First-principles data

Calculations on Mg2LaPt (space group Cmcm, orthorhombic) with DFT (r2SCAN) yield a DOS near E_F (about ±0.4 eV) of 0.534 states/eV per atom.
Calculations on a (11-23)-oriented surface of ScHfVMo3C6 (space group P-6c2, hexagonal) with DFT (r2SCAN) yield a surface formation energy of 2.5 J/m².
With DFT (r2SCAN), we obtain for Mg2HfTaN4 (space group P2/m) a mean Bader atomic volume of magnesium of 4.7 Å³, a mean Bader atomic volume of hafnium of 10.2 Å³, a mean Bader atomic volume of tantalum of 10.4 Å³ and a mean Bader atomic volume of nitrogen of 14.0 Å³.
Calculations on Cu2ZnCl4 (space group P-42m, tetragonal) with DFT (LDA) yield a directionally averaged hole effective mass (harmonic mean) of 1.354 m₀, a Voigt–Reuss–Hill shear modulus of 13.33 GPa, a VRH Young's modulus of 35.74 GPa, an elastic tensor component C11 of 47.31 GPa and an elastic tensor component C12 of 29.76 GPa.
Calculations on the neutral hafnium vacancy (next to 2 S and 4 Se) in Hf4SSe4Te3 (space group P1, triclinic) (24-atom cell, from the pure elements) with r2SCAN+D3(BJ)-ATM+SOC (remark: doubtful: it includes the strain energy of another functional's geometry) yield an energy of formation of 7.0 eV.
Calculations on LiLa4RhO8 (space group Cmmm) with DFT (r2SCAN) yield an energy separation to the next valence band of the same spin of 0.53 eV.
With PBEsol+D3(BJ), we obtain for B1 germanium carbide a volume per atom of 10 Å³/atom.
With r2SCAN+rVV10, we obtain for C7H12AgNO3S (space group C2, monoclinic) an effective mass of electrons of 2.70 m₀.